When Cd$_4$HgTe$_5$ [R3m, #160] is calculated with Stillinger-Weber (force field), the volume of the conventional unit cell (hexagonal axes) is 1018 Å³, the number of formula units Z is 3 and the volume per atom is 33.92 Å³.
When CoTcO$_3$ [P1, #1] is calculated with r²SCAN, the volume of the conventional unit cell is 211.2 Å³ and the number of atoms in the cell is 20.
We ran PET-MAD-S 1.6 (machine-learned potential) on Sn6Ge5C [P3m1] and found that its volume of the conventional unit cell is 320.5 Å³, its number of atoms in the cell is 12 and its volume per atom is 26.71 Å³.
We ran r2SCANh on zircon-type neodymium orthovanadate and found that its volume of the conventional unit cell is 346.6 Å³, its number of formula units Z is 4 and its volume per atom is 14.44 Å³.
We ran r²SCAN on In$_2$GaS$_3$ [Immm, #71] and found that its volume of the conventional unit cell (Z = 2) is 255.4 Å³.
We ran LDA on MgCd$_2$Se$_3$ [P3m1, #156] and found that its volume of the conventional unit cell (12 atoms) is 316.5 Å³.
When C$_{12}$H$_9$F$_6$N$_4$P [P2$_1$, #4] is calculated with r2SCAN+rVV10, the volume of the conventional unit cell is 679.7 Å³ and the number of formula units Z is 2.
When Ti$_4$Ru$_2$NiPtBi$_4$ [I-4, #82] is calculated with r²SCAN, the volume of the conventional unit cell (24 atoms) is 481.0 Å³.
We ran r²SCAN on Al$_3$TeS$_2$ [Cm, #8] and found that its volume of the conventional unit cell is 628.8 Å³ and its number of atoms in the cell is 24.
We ran rev-vdW-DF2 on Ba$_4$SrTe$_5$ [R-3m, #166] and found that its volume of the conventional unit cell (hexagonal axes) is 1261 Å³, its number of atoms in the cell is 30 and its volume per atom is 42.05 Å³.
When K2SrMgBi2 [P-4m2] is calculated with r²SCAN, the volume of the conventional unit cell (Z = 1) is 236.9 Å³.
We ran MACE-MPA-0+D3(BJ) (machine-learned potential) on Ba3Sc4O9 [R-3m] and found that its volume of the conventional unit cell (hexagonal axes, Z = 3) is 697.1 Å³.
When Cu5ScO4 [Pmma] is calculated with r²SCAN, the volume of the conventional unit cell (Z = 6) is 798.0 Å³ and the volume per atom is 13.30 Å³.
We ran PBE on LiNbO3-type ZnTiO3 [R3c] and found that its volume of the conventional unit cell (hexagonal axes, Z = 6) is 319.1 Å³.
We ran RPBE on CsSmCdSe$_3$ [Cmcm, #63] and found that its volume of the conventional unit cell is 867.4 Å³ and its number of formula units Z is 4.
We ran rev-vdW-DF2 on GeSi$_2$C$_2$ [R3m, #160] and found that its volume of the conventional unit cell (hexagonal axes, 30 atoms) is 381.3 Å³ and its volume per atom is 12.71 Å³.
When SnGeSe$_2$ [P-1, #2] is calculated with PET-OMAD-S (machine-learned potential), the volume of the conventional unit cell is 190.6 Å³ and the number of formula units Z is 2.
We ran r2SCAN+rVV10 on K4HgP2 [R-3m] and found that its volume of the conventional unit cell (hexagonal axes) is 734.2 Å³ and its number of atoms in the cell is 21.
We ran r2SCAN+D3(BJ) on Sc$_4$Ga$_7$Si [Cm, #8] and found that its volume of the conventional unit cell is 424.9 Å³, its number of formula units Z is 2 and its volume per atom is 17.70 Å³.
We ran MACE-MPA-0 (machine-learned potential) on Sr$_3$CaO$_4$ [Pm-3m, #221] and found that its volume of the conventional unit cell (8 atoms) is 134.2 Å³.
We ran r²SCAN on MoBe$_8$Sn$_4$Si$_3$As$_{16}$ [I-4, #82] and found that its volume of the conventional unit cell is 1331 Å³ and its number of formula units Z is 2.
We ran r²SCAN on TiTlB [Cmcm, #63] and found that its volume of the conventional unit cell is 194.5 Å³ and its number of atoms in the cell is 12.
We ran PET-OMat-S (machine-learned potential) on Be$_2$CdPbSe$_4$ [I-4, #82] and found that its volume of the conventional unit cell is 389.8 Å³, its number of atoms in the cell is 16 and its volume per atom is 24.36 Å³.
When YAl$_5$N$_6$ [C2/m, #12] is calculated with MACE-MPA-0 (machine-learned potential), the volume of the conventional unit cell (Z = 2) is 230.0 Å³.
When SnPtS$_2$Se$_2$ [P-3m1, #164] is calculated with r2SCAN+rVV10, the volume of the conventional unit cell is 135.5 Å³ and the number of formula units Z is 1.
We ran r²SCAN on Mg6Ti8Nb4N17 [I41/a] and found that its volume of the conventional unit cell is 1420 Å³ and its number of atoms in the cell is 140.
We ran r²SCAN on RbLiZn$_2$O$_3$ [P4$_2$/mnm, #136] and found that its volume of the conventional unit cell is 363.2 Å³ and its number of formula units Z is 4.
We ran PBEsol on Y$_4$CoCuS$_2$ [Pm, #6] and found that its volume of the conventional unit cell (Z = 1) is 162.4 Å³.
When Mg$_2$AsSbO$_6$ [R-3, #148] is calculated with r2SCAN+D3(BJ), the volume of the conventional unit cell (hexagonal axes, Z = 3) is 348.2 Å³ and the volume per atom is 11.61 Å³.
When Pr$_2$Ni$_3$Ga [R-3m, #166] is calculated with r²SCAN, the volume of the conventional unit cell (hexagonal axes, 18 atoms) is 311.2 Å³.
We ran PET-OMat-S (machine-learned potential) on Ga$_3$AlAs$_2$Sb$_2$ [P3m1, #156] and found that its volume of the conventional unit cell is 214.1 Å³ and its number of atoms in the cell is 8.
When HgWI6 [P-1] is calculated with HSE06+D3, the volume of the conventional unit cell is 1789 Å³ and the number of formula units Z is 6.